First-principles data

[DFT-r2SCAN] monoclinic scandium hafnium zirconium nitride (ScHf2Zr3N6) (C2/m, monoclinic): N 2p electron count per atom (filled states) = 4.2, nitrogen 2p band centre (filled states only, Fermi level at zero) = -5.31 eV
[DFT-r2SCAN] monoclinic Sc2MnFeGe2C (Cm, monoclinic): Sc 3d electron count per atom (filled states) = 1.9, scandium 3d band centre (filled states only, Fermi level at zero) = -2.38 eV, Mn 3d electron count per atom (filled states) = 5.8, manganese 3d band centre (filled states only, Fermi level at zero) = -2.44 eV, Fe 3d electron count per atom (filled states) = 6.8, iron 3d band centre (filled states only, Fermi level at zero) = -2.62 eV
[DFT-r2SCAN] hexagonal ordered Ba0.5Ca0.5Pd2In (P-6m2, hexagonal): In 5p electron count per atom (filled states) = 2.2, indium 5p band centre (filled states only, Fermi level at zero) = -2.65 eV
[DFT-r2SCAN] NdCrOSe2 (C2/m): Nd 5d electron count per atom (filled states) = 1.4, neodymium 5d band centre (filled states only, Fermi level at zero) = -4.13 eV, Cr 3d electron count per atom (filled states) = 4.5, chromium 3d band centre (filled states only, Fermi level at zero) = -2.78 eV, O 2p electron count per atom (filled states) = 4.9, oxygen 2p band centre (filled states only, Fermi level at zero) = -4.51 eV
[r2SCAN+rVV10] rhombohedral tin telluride (SnTe) (R3m, rhombohedral): Sn 5s electron count per atom (filled states) = 1.9, VBM-referenced center of mass of the occupied Sn 5s partial DOS = -6.61 eV, Sn 5p electron count per atom (filled states) = 2.0, Te 5s electron count per atom (filled states) = 1.8, VBM-referenced center of mass of the occupied Te 5s partial DOS = -11.77 eV, Te 5p electron count per atom (filled states) = 4.3
[DFT-r2SCAN] monoclinic silver palladium scandium oxide (Ag3PdSc3O8) (C2/m, monoclinic): O 2p electron count per atom (filled states) = 5.0, VBM-referenced center of mass of the occupied O 2p partial DOS = -2.98 eV
[DFT-r2SCAN] monoclinic potassium neodymium niobium oxide (KNd2NbO6) (C2/m, monoclinic): O 2p electron count per atom (filled states) = 4.9, VBM-referenced center of mass of the occupied O 2p partial DOS = -1.78 eV
[r2SCAN+rVV10] monoclinic rubidium cadmium chloride (Rb2Cd3Cl8) (C2/m, monoclinic): Rb 4p electron count per atom (filled states) = 6.0, VBM-referenced center of mass of the occupied Rb 4p partial DOS = -8.43 eV, Cd 4d electron count per atom (filled states) = 10, VBM-referenced center of mass of the occupied Cd 4d partial DOS = -6.30 eV, Cl 3p electron count per atom (filled states) = 5.7, VBM-referenced center of mass of the occupied Cl 3p partial DOS = -1.15 eV
[DFT-r2SCAN] Ti10CSb6 (P-31m): Ti 3d electron count per atom (filled states) = 3.1, titanium 3d band centre (filled states only, Fermi level at zero) = -1.85 eV, C 2p electron count per atom (filled states) = 3.4, carbon 2p band centre (filled states only, Fermi level at zero) = -3.64 eV, Sb 5s electron count per atom (filled states) = 1.5, antimony 5s band centre (filled states only, Fermi level at zero) = -10.67 eV
[DFT-r2SCAN] monoclinic La4Ni2Pd intermetallic (Cc, monoclinic): La 5d electron count per atom (filled states) = 2.3, lanthanum 5d band centre (filled states only, Fermi level at zero) = -1.80 eV, La 4f electron count per atom (filled states) = 0.2, lanthanum 4f band centre (filled states only, Fermi level at zero) = -1.63 eV, Ni 3d electron count per atom (filled states) = 8.8, nickel 3d band centre (filled states only, Fermi level at zero) = -2.01 eV
[DFT-r2SCAN] monoclinic copper magnesium plutonium selenide (CuMgPuSe3) (P2_1/m, monoclinic): Cu 3d electron count per atom (filled states) = 9.7, VBM-referenced center of mass of the occupied Cu 3d partial DOS = -2.47 eV, Pu 6d electron count per atom (filled states) = 2.1, Pu 5f electron count per atom (filled states) = 5.3, VBM-referenced center of mass of the occupied Pu 5f partial DOS = -1.19 eV, Se 4p electron count per atom (filled states) = 4.8
[DFT-r2SCAN] monoclinic Ba2Ag2Zn3 intermetallic (C2/m, monoclinic): Ba 5p electron count per atom (filled states) = 6.0, barium 5p band centre (filled states only, Fermi level at zero) = -14.19 eV, Ag 4d electron count per atom (filled states) = 9.9, silver 4d band centre (filled states only, Fermi level at zero) = -5.01 eV, Zn 3d electron count per atom (filled states) = 10, zinc 3d band centre (filled states only, Fermi level at zero) = -7.46 eV